Simulation summary

compound & space group & case & functional & remark & result & measured \\
\hline
ZrCuSi & Pnma & - & r²SCAN & - & electric field gradient (EFG) V$_{zz}$ at zirconium nuclei -4.09 ×10²¹ V/m²; η$_{Q}$(Zr) 0.49; absolute value of the nuclear quadrupole coupling constant of zirconium 17.4 MHz; highest-frequency Zr NQR line 5.01 MHz; electric field gradient (EFG) V$_{zz}$ at copper nuclei 1.61 ×10²¹ V/m²; η$_{Q}$(Cu) 0.56 & - \\
HgZn$_{2}$S$_{3}$ & Fdd2 & free carriers (electrons) & r2SCAN+SOC & - & Seebeck coefficient at room temperature and a carrier concentration of 1e+18 cm⁻³ -258 μV K⁻¹; Seebeck coefficient at room temperature and a carrier concentration of 1e+19 cm⁻³ -98 μV K⁻¹; Seebeck coefficient at room temperature and a carrier concentration of 1e+20 cm⁻³ -27 μV K⁻¹ & - \\
non-crystalline Al$_{40}$O$_{60}$ (at.%) & - & iron at an interstitial site (Fe$_{\mathrm{i}}$) & HSE06 & this method missed its lab check; a learned potential made the glass; often inside a band & σ[ε$_{vert}$(+2→+3) − E$_{VBM}$] over sites 0.43 eV & - \\
amorphous Nb2O5 & - & Cl on O's site, mean over sites & HSE06 & this method missed its lab check; a learned potential made the glass & vertical defect level above E$_{v}$, charge state 0 to +1 2.59 eV; vertical defect level below E$_{c}$, charge state 0 to +1 1.72 eV; vertical defect level above E$_{v}$, charge state -1 to 0 2.75 eV; vertical defect level below E$_{c}$, charge state -1 to 0 1.59 eV & - \\
PN$_{4}$H$_{8}$Cl & Pbcn & - & r2SCAN+rVV10 shifted to the HSE06 gap & - & refractive index along the a axis at 589 nm 1.57; n$_{b}$(589 nm) 1.64; refractive index along the c axis at 589 nm 1.65 & - \\
Y$_{3}$CuO$_{6}$ & P$\bar{1}$ & hydrogen at an interstitial site (H$_{\mathrm{i}}$) & r2SCAN with HSE06 band edges & - & 300 K emission peak width (FWHM) for capture of a VBM hole by the 0 charge state 0.54 eV & - \\
Ba2ZnSbN & P21/m & - & r2SCAN+SOC & - & valence-band spin splitting 0.00 meV; linear-in-k valence-band spin-splitting parameter 0.00 eV Å; spin-orbit-induced spin splitting in the conduction band 0.00 meV; spin-splitting strength α in the conduction band 0.00 eV Å & - \\
NiGe contact to N-terminated diamond(111) & - & - & r²SCAN & - & interface energy per unit area 5.10 J/m2 & - \\
Ru$_{2}$Ga$_{2}$Ge & P$\bar{3}$m1 & - & HISS & - & density of states within about 0.2 eV of the Fermi energy 0.368 states/eV per atom & - \\
C15H7F3N2OS & P-1 & - & r2SCAN+rVV10 shifted to the HSE06 gap & - & refractive index extrapolated to infinite wavelength 1.79; optical permittivity ε$_{opt}$ 3.20; index of refraction at 589 nm 1.85; Δn(λ → ∞) 0.358; 589 nm birefringence 0.416; Abbe number (ν$_{d}$) 17 & - \\
Zn$_{3}$V$_{2}$TeO$_{10}$ & P2$_{1}$/c & - & r²SCAN & - & effective mass m$_{n}$* for electrons 3° away from [101] 3.1 m_0; electron effective mass along [10$\bar{1}$] 5.2 m_0 & - \\
RbO2Cl & C2/c & - & PBEsol & - & lowest zone-centre optic mode frequency (negative when imaginary) 19.88 1/cm; ⟨ε$_{∞}$⟩ 2.266; polarization-averaged long-wavelength refractive index 1.505 & - \\
SrPb(OH)$_{2}$Br$_{2}$ & Cm & - & r²SCAN & - & formation enthalpy -1.70 eV atom⁻¹ & - \\
zinc-blende ZnTe & - & diffusion of interstitial titanium, +1 charge state, unpaired electrons: 3 & HSE06 & - & migration barrier for 3D diffusion 1.48 eV & - \\
Ti2PSe & R3m & - & r²SCAN & - & Re(ε) at 633 nm -0.72; imaginary part of the dielectric function at 633 nm 13 & - \\
NiPt2O2(AsO4) & C2/c & - & r2SCAN+U & - & D(E$_{F}$) with spin-orbit interaction 0.12 per eV per atom & - \\
K$_{4}$ScNp$_{3}$S$_{8}$ & R$\bar{3}$m & - & r2SCAN+rVV10 & - & electron effective mass in the ab plane 0.45 m_0; electron effective mass along c 0.98 m_0 & - \\
RhBO3 & R-3c & - & r²SCAN & - & elastic stiffness constant C$_{13}$ 162.2 GPa; elastic stiffness constant C$_{33}$ 249.2 GPa; elastic stiffness constant C$_{44}$ 132.3 GPa; Poisson's ratio from the Hill-averaged bulk and shear moduli 0.281; longitudinal sound velocity v$_{l}$ (polycrystalline) 8.062 km s⁻¹; polycrystalline shear wave velocity 4.448 km s⁻¹ & - \\
film of InGaN$_{2}$(100) [wurtzite (11-20)] on SiGe(110) & - & - & r2SCAN+rVV10 with HSE06 band edges & - & VBM of the film relative to the substrate -1.31 eV; CBM of the film relative to the substrate -0.73 eV & - \\
L10 MgIn & - & (101) facet, outermost layer MgIn, subsurface MgIn & r²SCAN & - & electron work function 3.81 eV & - \\
Eu$_{2}$SF$_{2}$ & P$\bar{3}$m1 & - & r²SCAN & - & electron effective mass in the ab plane 0.91 m_0; electron effective mass along c 0.82 m_0 & - \\
HfS2 & P21/m & - & r2SCAN shifted to the HSE06 gap & - & index of refraction at 589 nm along a principal axis tilted 8° from a 3.09; n$_{b}$(589 nm) 3.13; 589 nm index of refraction with vibration direction nearly normal to (001) 3.44 & HfS2 (P-3m1): refractive index 2.49 \\
RbNdTa2O6 & Pm & - & r²SCAN & 4f moments left out & magnetic moment 0.00 μB per atom & - \\
Na$_{4}$Ti$_{5}$O$_{12}$ & C2/m & - & r²SCAN & - & bulk modulus K 92 GPa & - \\
ScPd4Ag3 & I4/mmm & - & r²SCAN & - & minimum palladium–silver bond distance d$_{min}$ 2.77 angstrom; minimum scandium–palladium bond distance d$_{min}$ 2.77 angstrom & - \\
FePdSb$_{4}$ & P2/m & - & r2SCAN+rVV10 & - & formation enthalpy -0.16 eV atom⁻¹ & - \\
Ba$_{2}$FeNbO$_{6}$ & P$\bar{3}$m1 & - & r2SCAN+U & - & energy separation between the spin-up and spin-down valence band maxima 0.07 eV; absolute difference between majority- and minority-spin CBM energies 0.26 eV & - \\
RbKMgH$_{4}$ & I4mm & (100) facet, 4.1-Å-thick slab & sX-LDA & doubtful: it includes the strain energy of another functional's geometry & E$_{surf}$ 0.38 J/m2 & - \\
BaSeO$_{4}$ & Pnma & - & r2SCAN+rVV10 & - & magnetic moment 0.00 μB per atom & - \\
non-crystalline Al$_{50}$N$_{50}$ (at.%) & - & tantalum on the aluminum site (Ta$_{\mathrm{Al}}$), site average & HSE06 & this method failed its lab check in oxides; a learned potential made the glass & effective correlation energy U_eff at q = +1 0.63 eV & - \\
Pt$_{4}$Pd$_{6}$LiCu & I4/mmm & - & vdW-DF2 & - & density of states within about 0.4 eV of the Fermi energy 1.464 states/eV per atom; ΔH$_{mix}$ relative to Pt$_{2}$Pd$_{3}$Cu (P4/mmm) and Pt$_{2}$Pd$_{3}$Li (P4/mmm) -8.728 meV/atom & - \\
β-ZnMoO$_{4}$ & - & -4.5% (100) biaxial strain & HSE06 & - & computed min. direct gap 3.893 eV; elastic strain energy 35.20 meV/atom; mean in-plane stress σ$_{∥}$ (positive = tensile) -11.90 GPa & unstrained ZnMoO4 (wolframite, P2/c): band gap 3.22 eV \\